Compound; Method; Remark; Result
monolayer YOI stacked on monolayer PdS2; r2SCAN+rVV10 with HSE06 band edges; this method failed a lab check: barrier for holes; band offset VBM(PdS2) − VBM(YOI) 0.683 eV
monolayer HfS2 stacked on monolayer MgAl2Se4; r2SCAN+rVV10 with HSE06 band edges; this method failed a lab check: barrier for holes; band offset VBM(MgAl2Se4) − VBM(HfS2) 1.507 eV
monolayer W0.25Mo0.75Se2 stacked on monolayer MoSe2; r2SCAN+rVV10 with HSE06 band edges; this method failed a lab check: barrier for holes; band offset VBM(MoSe2) − VBM(Mo0.75W0.25Se2) -0.102 eV
monolayer MoTeSe stacked on monolayer HfSe2; r2SCAN+rVV10 with HSE06 band edges; this method failed a lab check: barrier for holes; band offset VBM(HfSe2) − VBM(MoTeSe) -0.0929 eV
CdPSe3 on ZrNCl; r2SCAN+rVV10 with HSE06 band edges; this method failed a lab check: barrier for holes; band offset VBM(ZrNCl) − VBM(CdPSe3) -1.19 eV
monolayer GeSe stacked on monolayer WSe2; r2SCAN+rVV10 with HSE06 band edges; this method failed a lab check: barrier for holes; band offset VBM(WSe2) − VBM(GeSe) -0.281 eV
PtTeS on PtSSe; r2SCAN+rVV10 with HSE06 band edges; this method failed a lab check: barrier for holes; band offset VBM(PtSSe) − VBM(PtTeS) 0.257 eV
monolayer CaI2 stacked on monolayer MoSTe; r2SCAN+rVV10 with HSE06 band edges; this method failed a lab check: barrier for holes; band offset VBM(MoSTe) − VBM(CaI2) 2.36 eV
monolayer PtSe2 stacked on monolayer WTe2; r2SCAN+rVV10 with HSE06 band edges; this method failed a lab check: barrier for holes; band offset VBM(WTe2) − VBM(PtSe2) 0.990 eV
monolayer SiH stacked on monolayer PtTeSe; r2SCAN+rVV10 with HSE06 band edges; this method failed a lab check: barrier for holes; band offset VBM(PtTeSe) − VBM(SiH) -0.0961 eV
monolayer SnSb2Te4 stacked on monolayer Bi2Se3; r2SCAN+rVV10 with HSE06 band edges; "unreliable, as it has next to no gap; this method failed a lab check: barrier for holes"; band offset VBM(Bi2Se3) − VBM(SnSb2Te4) -0.648 eV
monolayer MgAl2Se4 stacked on monolayer HfNI; r2SCAN+rVV10 with HSE06 band edges; this method failed a lab check: barrier for holes; band offset VBM(HfNI) − VBM(MgAl2Se4) 0.154 eV